CSi7 (No. 6); MACE-MPA-0 (machine-learned potential); unit cell volume (8 atoms) 141.5 Å³